Simulation summary

FrBaSbS4 [P21/m] | r²SCAN+rVV10 | vibrational entropy (50 K): 62.3 J/(mol K) | vibrational entropy (100 K): 129.5 J/(mol K) | vibrational entropy (200 K): 224.0 J/(mol K) | vibrational entropy (298 K): 287.0 J/(mol K) | vibrational entropy (600 K): 404.6 J/(mol K) | vibrational entropy (1000 K): 492.8 J/(mol K)